crystal, space group, theory, remark, result
U2PtC2, I4/mmm, DFT-r2SCAN, -, conventional cell volume (10 atoms) 158.7 Å³
Ni-Fe compound NiFe, "P-6m2, No. 187", DFT-PBE, -, conventional cell volume (2 atoms) 22.67 Å³
Au2PbP2 (gold lead phosphide), "Cmcm, No. 63", DFT-PBE, -, conventional cell volume (Z = 4) 432.5 Å³; volume per atom 21.62 Å³
Ir-Al compound Ir2Al3, "I4/mmm, No. 139", WC, -, conventional cell volume 139.2 Å³; number of atoms in the cell 10
TlAlPAs, "Cc, No. 9", DFT-r2SCAN, -, conventional cell volume (Z = 4) 398.7 Å³; volume per atom 24.92 Å³
Au-Zn-Ga compound Au6Zn2Ga, "C2/m, No. 12", DFT-r2SCAN, -, conventional cell volume 301.0 Å³; number of formula units Z 2
RbK4CuO2Se, P4/mmm, r2SCAN+rVV10, -, conventional cell volume (Z = 1) 246.4 Å³
tetragonal NbRu, -, DFT-r2SCAN, -, conventional cell volume 31.54 Å³; number of formula units Z 1; volume per atom 15.77 Å³
V3O7, I-4, DFT-PBE, -, conventional cell volume 1294 Å³; number of formula units Z 4; volume per atom 32.36 Å³
Ti-Rh-Al compound TiRh2Al3, "P4/mmm, No. 123", DFT-PBEsol, -, conventional cell volume 84.34 Å³; number of atoms in the cell 6
Nd2C2S, "C2/c, No. 15", DFT-HSE06, -, conventional cell volume 385.4 Å³; number of formula units Z 4
RhPdAl2, P4/mmm, DFT-r2SCAN, -, conventional cell volume 54.92 Å³; number of formula units Z 1; volume per atom 13.73 Å³
AuScAs2O7, C2, DFT-r2SCAN, -, conventional cell volume 292.4 Å³; number of formula units Z 2
Fe2V4O13 (iron vanadium oxide), "C2/m, No. 12", r2SCAN+U, -, conventional cell volume 460.2 Å³; number of formula units Z 2
LiCoVF7 (lithium cobalt vanadium fluoride), "P-1, No. 2", r2SCAN+U, -, conventional cell volume 224.0 Å³; number of atoms in the cell 20; volume per atom 11.20 Å³
Mn-Fe-Ni compound MnFe5Ni4, "P4mm, No. 99", SevenNet-l3i5 (machine-learned potential), -, conventional cell volume 115.6 Å³; number of formula units Z 1; volume per atom 11.56 Å³
RbCl3 (rubidium chloride), "P2_12_12_1, No. 19", r2SCAN+rVV10, -, conventional cell volume (Z = 4) 470.2 Å³
HfTiRh2Bi2, Pm, DFT-r2SCAN, -, conventional cell volume (24 atoms) 502.1 Å³
AgAlTe2, R-3m, PET-OMAD-S (machine-learned potential), -, "conventional cell volume (hexagonal axes, Z = 3) 286.0 Å³; volume per atom 23.83 Å³"
HfTeSe, "C2/m, No. 12", rev-vdW-DF2, -, conventional cell volume (12 atoms) 331.6 Å³
Ti-Os compound Ti3Os, "Immm, No. 71", DFT-r2SCAN, -, conventional cell volume (Z = 2) 126.1 Å³; volume per atom 15.76 Å³
NaAgSeTe2, C2/c, DFT-HSE06, -, conventional cell volume 618.3 Å³; number of formula units Z 4; volume per atom 30.92 Å³
YW4B (yttrium tungsten boride), "Pmmn, No. 59", DFT-r2SCAN, -, conventional cell volume (Z = 4) 394.6 Å³
Mn-Fe-Co compound MnFe3Co4, "R-3m, No. 166", DFT-r2SCAN, -, "conventional cell volume (hexagonal axes, 24 atoms) 276.0 Å³"
Sr2RuNbO6 (strontium ruthenium niobium oxide), "P4/mcc, No. 124", MACE-MPA-0 (machine-learned potential), -, conventional cell volume (20 atoms) 261.8 Å³
SbAsP6, "R3, No. 146", SevenNet-0 (machine-learned potential), doubtful: it relaxed to a cell whose proportions differ from the given one's by over 8%, conventional cell volume (hexagonal axes) 565.9 Å³; number of atoms in the cell 24
Ge2CO6, "C2, No. 5", DFT-PBE, -, conventional cell volume (18 atoms) 209.9 Å³; volume per atom 11.66 Å³
Ba2BiCu3O6 (barium bismuth copper oxide), "P4/mmm, No. 123", r2SCAN+U, -, conventional cell volume 181.4 Å³; number of atoms in the cell 12
Ca2PdIr3Ge2P2, "C2, No. 5", DFT-PBEsol, -, conventional cell volume 336.5 Å³; number of atoms in the cell 20
Sc3AlN4 (scandium aluminum nitride), "P2_1/m, No. 11", DFT-PBEsol, -, conventional cell volume 168.0 Å³; number of atoms in the cell 16
Mg2Ir3Si (magnesium iridium silicide), "R-3m, No. 166", DFT-r2SCAN, -, "conventional cell volume (hexagonal axes, Z = 3) 279.0 Å³"
LiSbS2, "I4_1/amd, No. 141", DFT-PBEsol, -, conventional cell volume 314.6 Å³; number of atoms in the cell 16; volume per atom 19.66 Å³